{"formula": "BeP2", "sg": "I-42d", "xc": "r²SCAN+rVV10", "total spin moment per formula unit [μB]": 0.00}
{"formula": "KCo2As2", "sg": "I4/mmm", "xc": "PBEsol", "net magnetic moment [μB per formula unit]": 0.00}
{"formula": "NaAg2PtBr8", "sg": "P2/m", "xc": "r²SCAN+rVV10", "total magnetic moment [μB/formula unit]": 0.00}
{"formula": "Zr8P3S9", "sg": "R-3m", "xc": "r²SCAN+rVV10", "total spin moment [μB/formula unit]": 0.00}